Crystal  Space group  Theory  Δn(ω→0) (IPA on HSE06 bands)  Independent-particle refractive index n(λ → ∞) from the HSE06 band structure
La2O4Pt  Cmce, #64  HSE06 with independent particles, at long wavelengths  0.209  2.25